{"formula": "Cl3 Nb1 Se1", "sg": "P2/c", "xc": "r2SCAN + spin-orbit coupling", "remark": "The undoped crystal's own electrons and holes change the coefficient by 10 μV/K or more up to 10¹⁹ per cm³ at 900 K, and the second set's often at heavier doping and lower temperature too. Those values hang on the gap, and on giving electrons and holes the same relaxation time. r2SCAN usually makes a gap too narrow. HSE06 gives these bands a gap of 1.81 eV", "undoped conductivity over relaxation time (600 K) [×10¹⁸ per Ω m s]": 0.00026, "undoped conductivity over relaxation time (900 K) [×10¹⁸ per Ω m s]": 0.011}
{"formula": "delafossite CuTaN2", "sg": "R-3m", "xc": "r2SCAN + spin-orbit coupling", "remark": "The undoped crystal's own electrons and holes change the coefficient by 10 μV/K or more up to 10¹⁸ per cm³ at 600 K and up to 10¹⁹ at 900 K, and the second set's often at heavier doping and lower temperature too. Those values hang on the gap, and on giving electrons and holes the same relaxation time. r2SCAN usually makes a gap too narrow. HSE06 gives these bands a gap of 1.45 eV", "undoped conductivity over relaxation time (a, 600 K) [×10¹⁸ per Ω m s]": 0.011, "undoped conductivity over relaxation time (a, 900 K) [×10¹⁸ per Ω m s]": 0.21, "undoped conductivity over relaxation time (c, 600 K) [×10¹⁸ per Ω m s]": 0.0080, "undoped conductivity over relaxation time (c, 900 K) [×10¹⁸ per Ω m s]": 0.17}
{"formula": "Ag2BeSnSe4", "sg": "I-4", "xc": "r2SCAN + spin-orbit coupling", "remark": "The undoped crystal's own electrons and holes change the coefficient by 10 μV/K or more up to 10¹⁸ per cm³ at 900 K, and the second set's often at heavier doping and lower temperature too. Those values hang on the gap, and on giving electrons and holes the same relaxation time. r2SCAN usually makes a gap too narrow. HSE06 gives these bands a gap of 1.39 eV", "undoped conductivity over relaxation time (600 K) [×10¹⁸ per Ω m s]": 0.0012, "undoped conductivity over relaxation time (900 K) [×10¹⁸ per Ω m s]": 0.038}
{"formula": "Ag1 Cu1 In2 Se4", "sg": "I-42m", "xc": "r2SCAN + spin-orbit coupling", "remark": "The undoped crystal's own electrons and holes change the coefficient by 10 μV/K or more up to 10¹⁹ per cm³ at 300 K, up to 10²⁰ at 600 K and up to 10²⁰ at 900 K, and the second set's often at heavier doping and lower temperature too. Those values, of which some even have their sign reversed, hang on the gap, and on giving electrons and holes the same relaxation time. r2SCAN usually makes a gap too narrow. HSE06 gives these bands a gap of 0.59 eV", "undoped conductivity over relaxation time (a, 300 K) [×10¹⁸ per Ω m s]": 0.51, "undoped conductivity over relaxation time (a, 600 K) [×10¹⁸ per Ω m s]": 1.5, "undoped conductivity over relaxation time (a, 900 K) [×10¹⁸ per Ω m s]": 2.9, "undoped conductivity over relaxation time (c, 300 K) [×10¹⁸ per Ω m s]": 0.38, "undoped conductivity over relaxation time (c, 600 K) [×10¹⁸ per Ω m s]": 1.3, "undoped conductivity over relaxation time (c, 900 K) [×10¹⁸ per Ω m s]": 2.7}
{"formula": "cubic Laves phase Au2Bi", "xc": "r2SCAN + spin-orbit coupling", "remark": "The undoped crystal's own electrons and holes change the coefficient by 10 μV/K or more up to 10²¹ per cm³ at 300 K, up to 10²¹ at 600 K and up to 10²¹ at 900 K, and the second set's often at heavier doping and lower temperature too. Those values, of which some even have their sign reversed, hang on the overlap, and on giving electrons and holes the same relaxation time. r2SCAN can close a real gap", "undoped conductivity over relaxation time (300 K) [×10¹⁸ per Ω m s]": 330, "undoped conductivity over relaxation time (600 K) [×10¹⁸ per Ω m s]": 330, "undoped conductivity over relaxation time (900 K) [×10¹⁸ per Ω m s]": 340}
{"formula": "Bi2 S2 Se1", "sg": "Immm", "xc": "r2SCAN + spin-orbit coupling", "remark": "The undoped crystal's own electrons and holes change the coefficient by 10 μV/K or more up to 10¹⁹ per cm³ at 600 K and up to 10²⁰ at 900 K, and the second set's often at heavier doping and lower temperature too. Those values, of which some even have their sign reversed, hang on the gap, and on giving electrons and holes the same relaxation time. r2SCAN usually makes a gap too narrow. HSE06 gives these bands a gap of 0.41 eV", "undoped conductivity over relaxation time (a, 300 K) [×10¹⁸ per Ω m s]": 0.0024, "undoped conductivity over relaxation time (a, 600 K) [×10¹⁸ per Ω m s]": 0.25, "undoped conductivity over relaxation time (a, 900 K) [×10¹⁸ per Ω m s]": 1.6, "undoped conductivity over relaxation time (b, 300 K) [×10¹⁸ per Ω m s]": 0.011, "undoped conductivity over relaxation time (b, 600 K) [×10¹⁸ per Ω m s]": 0.66, "undoped conductivity over relaxation time (b, 900 K) [×10¹⁸ per Ω m s]": 3.2}
{"formula": "CsCuZrSe3", "sg": "Cmcm", "xc": "HSE06 + spin-orbit coupling", "undoped conductivity over relaxation time (600 K) [×10¹⁸ per Ω m s]": 0.00097, "undoped conductivity over relaxation time (900 K) [×10¹⁸ per Ω m s]": 0.036}
{"formula": "As1 Pd2", "sg": "Cmc2_1", "xc": "HSE06 + spin-orbit coupling", "undoped conductivity over relaxation time (300 K) [×10¹⁸ per Ω m s]": 200, "undoped conductivity over relaxation time (600 K) [×10¹⁸ per Ω m s]": 200, "undoped conductivity over relaxation time (900 K) [×10¹⁸ per Ω m s]": 200}